[r2SCAN+rVV10] BiNaGeCl6 in P4_2nm: field gradient Vzz (Na) = -0.097 ×10²¹ V/m², field gradient's asymmetry (Na) = 0.50, quadrupole coupling size (Na) = 0.245 MHz, highest NQR line (Na) = 0.128 MHz, field gradient Vzz (Bi) = 5.57 ×10²¹ V/m², field gradient's asymmetry (Bi) = 0.57
[r2SCAN meta-GGA] Y2PtS in R-3m: field gradient Vzz (Y) = -2.62 ×10²¹ V/m², field gradient's asymmetry (Y) = 0.00, field gradient Vzz (S) = -0.53 ×10²¹ V/m², field gradient's asymmetry (S) = 0.00, quadrupole coupling size (S) = 0.897 MHz, highest NQR line (S) = 0.448 MHz
[r2SCAN+U] ScCeSrO4 in Cmc2_1: field gradient Vzz (Sr) = 6.54 ×10²¹ V/m², field gradient's asymmetry (Sr) = 0.82, quadrupole coupling size (Sr) = 48.2 MHz, highest NQR line (Sr) = 7.59 MHz, field gradient Vzz (Sc) = 3.66 ×10²¹ V/m², field gradient's asymmetry (Sc) = 0.56
[r2SCAN meta-GGA] Nd2ONCl in P3m1: field gradient Vzz (O) = -0.42 ×10²¹ V/m², field gradient's asymmetry (O) = 0.00, quadrupole coupling size (O) = 0.263 MHz, highest NQR line (O) = 0.079 MHz, field gradient Vzz (N) = -0.74 ×10²¹ V/m², field gradient's asymmetry (N) = 0.00
[r2SCAN meta-GGA] CaP in P-6m2: field gradient Vzz (P) = 13.0 ×10²¹ V/m², field gradient's asymmetry (P) = 0.00
[r2SCAN meta-GGA] Mg3Ga4Al4 in Immm: field gradient Vzz (Al) = -1.01 ×10²¹ V/m², field gradient's asymmetry (Al) = 0.12, quadrupole coupling size (Al) = 3.57 MHz, highest NQR line (Al) = 1.07 MHz
[r2SCAN meta-GGA] Cu2YLaGe2 in P-3m1: field gradient Vzz (Cu) = 7.55 ×10²¹ V/m², field gradient's asymmetry (Cu) = 0.00, quadrupole coupling size (Cu) = 40.2 MHz, highest NQR line (Cu) = 20.1 MHz, field gradient Vzz (Ge) = -0.54 ×10²¹ V/m², field gradient's asymmetry (Ge) = 0.00
[r2SCAN+U+rVV10] VFr2Cl6 in I4/mmm: field gradient Vzz (Fr) = -3.32 ×10²¹ V/m², field gradient's asymmetry (Fr) = 0.39, field gradient Vzz (V) = 9.78 ×10²¹ V/m², field gradient's asymmetry (V) = 0.07, quadrupole coupling size (V) = 12.3 MHz, highest NQR line (V) = 2.63 MHz
[r2SCAN meta-GGA] Y2Ni4SnGe3 in P-4m2: field gradient Vzz (Y) = 2.99 ×10²¹ V/m², field gradient's asymmetry (Y) = 0.28, field gradient Vzz (Sn) = -15.0 ×10²¹ V/m², field gradient's asymmetry (Sn) = 0.00
[r2SCAN meta-GGA] Bi2InTi5 in I4/mcm: field gradient Vzz (In) = 4.94 ×10²¹ V/m², field gradient's asymmetry (In) = 0.00, quadrupole coupling size (In) = 92.2 MHz, highest NQR line (In) = 15.4 MHz, field gradient Vzz (Bi) = 30.9 ×10²¹ V/m², field gradient's asymmetry (Bi) = 0.49
[r2SCAN meta-GGA] Ga4Pd4La3 in Immm: field gradient Vzz (Ga) = 5.34 ×10²¹ V/m², field gradient's asymmetry (Ga) = 0.69, quadrupole coupling size (Ga) = 22.1 MHz, highest NQR line (Ga) = 11.9 MHz
[r2SCAN meta-GGA] PtRhRuZr in Pmmm: field gradient Vzz (Rh) = -3.63 ×10²¹ V/m², field gradient's asymmetry (Rh) = 0.30
[r2SCAN meta-GGA] Ga2PdRhLa in P4/nmm: field gradient Vzz (La) = -0.70 ×10²¹ V/m², field gradient's asymmetry (La) = 0.00, quadrupole coupling size (La) = 3.50 MHz, highest NQR line (La) = 0.749 MHz, field gradient Vzz (Rh) = 7.28 ×10²¹ V/m², field gradient's asymmetry (Rh) = 0.00
[r2SCAN meta-GGA] HfYCa2As4 in P2/m: field gradient Vzz (Y) = 0.76 ×10²¹ V/m², field gradient's asymmetry (Y) = 0.82, field gradient Vzz (Hf) = -4.05 ×10²¹ V/m², field gradient's asymmetry (Hf) = 0.42, quadrupole coupling size (Hf) = 330 MHz, highest NQR line (Hf) = 69.5 MHz
[r2SCAN+U+rVV10] In3MnTl3Br8 in R-3m: field gradient Vzz (Tl) = 7.08 ×10²¹ V/m², field gradient's asymmetry (Tl) = 0.43, field gradient Vzz (Mn) = 0.068 ×10²¹ V/m², field gradient's asymmetry (Mn) = 0.87, quadrupole coupling size (Mn) = 0.541 MHz, highest NQR line (Mn) = 0.146 MHz
[r2SCAN meta-GGA] Bi2Pd5Ca in Immm: field gradient Vzz (Ca) = 2.94 ×10²¹ V/m², field gradient's asymmetry (Ca) = 0.52, quadrupole coupling size (Ca) = 2.90 MHz, highest NQR line (Ca) = 0.603 MHz, field gradient Vzz (Bi) = -51.8 ×10²¹ V/m², field gradient's asymmetry (Bi) = 0.32